Calculated properties

| compound | space group | case | method | volume [Å³/atom] |
|---|---|---|---|---|
| PdRb₂F₅ | P4/mmm | P = 7.5 GPa | PET-MAD-S 1.6 (machine-learned potential) | 15.6 |